{"formula": "CaMgPd2", "sg": "P4/mmm", "xc": "r2SCAN", "minimum magnesium–palladium bond distance d_min [Å]": 2.76, "minimum calcium–palladium bond distance d_min [Å]": 3.03}